- AuPb3 (No. 121), (101) surface, t_film = 8.0 Å: hybrid DFT (HSE06) E_vac − EF 3.71 eV
- Cu3OTi3 (No. 227), (110) surface, terminated by a half-occupied layer of Cu, with Ti2Cu3O beneath: DFT (r2SCAN) E_vac − EF 3.76 eV
- Li8Sb (No. 164), (01-13) surface: DFT (r2SCAN) E_vac − EF 3.11 eV
- MnAl3 (I4/mmm), (101) surface, ending in Al over Al and Mn: DFT (r2SCAN) E_vac − EF 4.24 eV
- Sc4RhIn3 (P4/mmm), (104) surface: DFT (r2SCAN) E_vac − EF 3.94 eV
- Bi2Hg4Rb3 (No. 12), (100) surface: r2SCAN+rVV10 E_vac − EF 3.04 eV
- AgCu4Tb (No. 216), (100) surface, Ag-terminated, with 2 Cu beneath: DFT (r2SCAN) E_vac − EF 4.26 eV
- Ag5Zr3, (110) film, approx. thickness 7 Å, Mg instead of the outermost Ag: DFT (PBEsol) E_vac − EF 4.07 eV
- SbZr (No. 198), (110) surface, Sb-terminated, with SbZr beneath: DFT (r2SCAN) E_vac − EF 4.49 eV
- CuIn3Ru2Zr3 (No. 189), (10-10) surface: DFT (r2SCAN) E_vac − EF 4.06 eV
- NdNi4Si (Cmmm), (001) surface, ending in NdNi2 over Ni2Si: DFT (r2SCAN) E_vac − EF 3.68 eV
- Ge3NiTb (No. 65), (131) surface, NiGe3-terminated, with 2 Tb beneath: DFT (r2SCAN) E_vac − EF 4.06 eV